Simulation summary

crystal & symmetry & theory & density-of-states mass of the electrons in HSE06 [mₑ] \\
\hline
monoclinic magnesium metaborate & #15 & HSE06 with spin-orbit coupling where it matters, at 300 K & 0.59 \\